At the r²SCAN+rVV10 with HSE06 band edges level, a film of Pnma platinum silicide (101) on Pm3̄m potassium nickel trifluoride (110) (remark: this method failed a lab check: a barrier's change between two metals on one substrate) shows a Schottky barrier to the conduction band of 2.64 eV and a Schottky barrier to the valence band of 3.60 eV.

According to r²SCAN with HSE06 band edges, V₃Ir deposited on germanium (001) (remark: this method failed its lab check) has a Schottky barrier to the conduction band of 0.65 eV and a Schottky barrier to the valence band of 0.00 eV.

According to r²SCAN with HSE06 band edges, niobium nitride deposited on c-BN (001) (remark: this method failed its lab check) has a Schottky barrier to the conduction band of 3.61 eV and a Schottky barrier to the valence band of 2.17 eV.

At the r²SCAN+rVV10 with HSE06 band edges level, a film of Pnma Ru₂Si (100) on Cmcm magnesium dititanate (001) (remark: this method failed a lab check: a barrier's change between two metals on one substrate) shows a Schottky barrier to the conduction band of 0.85 eV and a Schottky barrier to the valence band of 3.60 eV.